Simulation summary

Compound & Symmetry & Functional & Average linear thermal expansion coefficient at 300 K (machine-learning potential) [×10⁻⁶ K⁻¹] & Linear thermal expansivity α averaged over 300–1000 K with a machine-learned force field [×10⁻⁶ K⁻¹] & Grüneisen γ (300 K, ML potential) & (∂P/∂T)_V at 300 K from a machine-learned interatomic potential [MPa/K] & Axial thermal expansivity along a at T = 300 K using a machine-learned force field [×10⁻⁶ K⁻¹] & Linear thermal expansion coefficient along the b axis at 300 K from a machine-learned potential [×10⁻⁶ K⁻¹] \\
\hline
rhombohedral YBO$_3$ & No. 167 & a learned potential, quasi-harmonic to first order, on a structure that the potential relaxed and DFT didn't & 2.1 & 3.2 & 0.39 & 0.90 & -2.2 & -2.2 \\
Nowotny–Juza LiZnAs & - & a learned potential, quasi-harmonic to first order, on a structure that the potential relaxed and DFT didn't & 15.7 & 16.9 & 1.32 & 2.87 & 15.7 & 15.7 \\